First-principles data

According to r²SCAN, hexagonal W₈C₇ (P6̄m2) has a cell volume V of 165.6 Å³ and a number of atoms in the cell of 15.
According to WC, WC-type NbN (P6̄m2) has a unit cell volume (2 atoms) of 21.55 Å³ and a volume per atom of 10.77 Å³.
At the r²SCAN level, trigonal Al₂InP₂Sb (P3m1) shows a volume of the conventional unit cell of 149.0 Å³ and a number of formula units Z of 1.
According to r²SCAN, MgRh6As4 (P-6m2) has a cell volume (Z = 1) of 166.8 Å³.
At the r²SCAN level, monoclinic Rb₆Te₂O₃F₂ (Cm) shows a unit cell volume (26 atoms) of 698.6 Å³ and a volume per atom of 26.87 Å³.
According to DFT-LDA, hexagonal AlBN₂ (P6̄m2) has a unit cell volume of 47.25 Å³ and a number of atoms in the cell of 4.
At the r2SCAN+D3(BJ) level, triclinic In₄Si₃GeO₁₄ (P1) shows a unit cell volume of 264.4 Å³ and a number of formula units Z of 1.
At the SCAN+rVV10 level, MgZn5S6 (P3m1) (remark: doubtful: the cell isn't fully relaxed) shows a cell volume of 236.5 Å³ and a number of formula units Z of 1.
At the r²SCAN level, orthorhombic Sn₂Ga₂Ti (Pmmn) shows a unit cell volume (Z = 16) of 1698 Å³.
At the r²SCAN level, trigonal Ag₃Fe₂B (P3̄m1) shows a unit cell volume of 82.62 Å³ and a number of formula units Z of 1.
At the r²SCAN level, V2Fe2Co2GeSi (P-4m2) shows a unit cell volume of 90.88 Å³ and a number of formula units Z of 1.
According to GGA-PBEsol, orthorhombic GaAs (Cmc2₁) has a cell volume (8 atoms) of 181.1 Å³.